| Compound | Symmetry | Method | Remark | Pugh's ratio B/G | P-wave velocity V_P [km s⁻¹] | Transverse sound velocity [km s⁻¹] | Debye sound velocity v_D [km s⁻¹] | T_Debye [K] | κ_ph,min [W/(m K)] |
|---|---|---|---|---|---|---|---|---|---|
| La6As5P | C2/m | r2SCAN+rVV10 | - | 1.61 | 4.76 | 2.77 | 3.08 | 298 | 0.61 |
| LiMnVO₄ (lithium manganese vanadium oxide) | Cmcm | r2SCAN+U | - | 2.08 | 6.65 | 3.60 | 4.02 | 533 | 1.5 |
| HfAg₂Zn₉ intermetallic | R-3m | r2SCAN | metallic, and in good metals electrons carry most of the heat | 2.89 | 4.12 | 2.01 | 2.25 | 271 | 0.74 |
| Ca₂CuF₈ (calcium copper fluoride) | C2/m | r2SCAN | - | 3.49 | 5.37 | 2.45 | 2.76 | 351 | 1.0 |
| Zr₃Se₄ (zirconium selenide) | P6₃/m | r2SCAN+rVV10 | metallic, and in good metals electrons carry most of the heat | 1.70 | 4.53 | 2.60 | 2.89 | 294 | 0.63 |
| Mg₃NiIr₂In₃ intermetallic | P-62m | r2SCAN | metallic, and in good metals electrons carry most of the heat | 2.47 | 4.30 | 2.20 | 2.47 | 284 | 0.72 |
| Sr₃Ga₂O₆ (strontium gallium oxide) | I4/mmm | r2SCAN | - | 2.06 | 6.13 | 3.33 | 3.71 | 463 | 1.2 |
| BiTa3(PO4)6 | R3 | r2SCAN | - | 1.66 | 4.87 | 2.82 | 3.13 | 381 | 0.98 |
| NaMgAs (sodium magnesium arsenide) | P4/nmm | r2SCAN | - | 1.61 | 4.76 | 2.77 | 3.08 | 323 | 0.71 |
| K₂NdP₅O₁₅ | Cc | r2SCAN | - | 1.87 | 5.31 | 2.97 | 3.30 | 407 | 1.1 |
| LaY₄S₅ (lanthanum yttrium sulfide) | Immm | r2SCAN | metallic, and in good metals electrons carry most of the heat | 2.09 | 5.64 | 3.05 | 3.40 | 362 | 0.83 |
| NiSn | Pbam | r2SCAN | metallic, and in good metals electrons carry most of the heat | 2.15 | 4.83 | 2.59 | 2.89 | 339 | 0.86 |
| Y2Rh2O7 | Fd-3m | r2SCAN | metallic, and in good metals electrons carry most of the heat | 2.23 | 7.25 | 3.84 | 4.29 | 561 | 1.6 |
| MnAuZn₂ intermetallic | I-4m2 | r2SCAN | metallic, and in good metals electrons carry most of the heat | 3.65 | 3.80 | 1.70 | 1.92 | 232 | 0.66 |
| CsTcO4 | Pnma | r2SCAN | - | 2.23 | 2.55 | 1.35 | 1.51 | 165 | 0.39 |
| BaHfAs2 | P63/mmc | r2SCAN+rVV10 | metallic, and in good metals electrons carry most of the heat | 1.70 | 4.15 | 2.38 | 2.65 | 266 | 0.56 |